Computed values

At the r2SCAN with HSE06 band edges level, a F vacancy defect in PdCdF$_{6}$ [R$\bar{3}$] shows a ZPL position for electron capture by a center of charge +1 of 2.52 eV, a reorganisation energy λ for electron capture by a centre of charge +1 of 0.80 eV, a mean phonon energy E$_{ph}$ for capture of an electron by the +1 charge state of 65 meV, a S (Huang–Rhys, lower bound) for e⁻ capture at q = +1 of 12.2, a classical CC-diagram barrier to nonradiative electron trapping by a defect of charge +1 of 0.92 eV and a PL peak position for radiative electron capture by the +1 charge state of 1.72 eV.
At the r2SCAN level, MoVTaO$_{6}$ [P$\bar{3}$1c] shows an average spin moment per V atom including induced moments of 1.92 μB and an average spin moment per Mo atom including induced moments of 2.07 μB.